Compound & Symmetry & Theory & Remark & Magnetic moment per formula unit [μB] \\
\hline
Pb$_2$TiS$_4$ & No. 55 & r2SCAN+rVV10 & - & 0.00 \\
RhNpRuO6 & P-31c & r²SCAN & - & 0.00 \\
ZnAl2S4 & Fd-3m & r2SCAN+rVV10 & - & 0.00 \\
PbBi$_4$Se & No. 156 & r2SCAN+rVV10 & - & 0.00 \\
CaBe$_3$O$_4$ & No. 190 & HSE & - & 0.00 \\
La3Cr4O12 & Pmmm & GGA-PBE & - & 0.00 \\
AgMn$_4$O$_8$ & No. 166 & MS2 & another spin order may be lower & 11.00 \\
Fe$_8$Rh & No. 139 & r²SCAN & - & 22.8 \\
KCo3O6 & C2 & r2SCAN+U & - & 0.00 \\
CaCo$_4$B$_4$ & No. 86 & r²SCAN & - & 0.84 \\
Ba2GeSiP4 & P42/nnm & r²SCAN & - & 0.00 \\
MnFeC$_2$O$_6$ & No. 148 & optB88-vdW+U & another spin order may be lower & 1.0 \\
Ni$_3$Cu & No. 123 & mBEEF & other calculations of this phase find no net moment & 1.92 \\
Sr$_6$GeO$_8$ & No. 225 & r²SCAN & - & 0.00 \\
V$_5$B$_6$ & No. 65 & r2SCAN+rVV10 & - & 0.00 \\
MnVO$_4$ & No. 63 & GGA-PBEsol & other calculations of this phase find no net moment & 2.16 \\
Ni$_{24}$OsSi$_7$ & No. 221 & r²SCAN & - & 0.00 \\
La$_2$AcTl & No. 131 & r2SCAN+rVV10 & the magnetic order is undecided & 0.87 \\
YMgI$_5$ & No. 87 & r2SCAN+rVV10 & - & 0.00 \\
Fe$_4$CuAl$_5$ & No. 123 & GGA-PBEsol & other calculations of this phase find no net moment & 2.05 \\
CeCu3Ir4O12 & Im-3 & r2SCAN+U & the magnetic order is undecided & 0.00 \\
HfOsSi & P-62m & rev-vdW-DF2 & - & 0.00 \\
RhSbSe & P213 & r2SCAN+D4 & - & 0.00 \\
KWO$_2$N & No. 99 & r²SCAN & - & 0.00 \\
Rb$_2$ScInO$_4$ & No. 12 & r²SCAN & - & 0.00 \\
Hf$_3$AlB$_4$ & No. 187 & r²SCAN & - & 0.00 \\
ZrAl$_2$Si & No. 139 & r²SCAN & - & 0.00 \\
Sr$_2$NiCu & No. 38 & r²SCAN & - & 0.00 \\
Ni$_5$Se$_8$ & No. 216 & r2SCAN+rVV10 & - & 0.00 \\
PbMgF$_6$ & No. 148 & r2SCAN+U & - & 0.00 \\
spinel ZnCr$_2$Se$_4$ & - & r2SCAN+rVV10 & - & 6.00 \\
Fe$_2$Co$_3$Pt$_7$Mn$_2$ & No. 99 & GGA-PBEsol & another spin order may be lower & 21.13 \\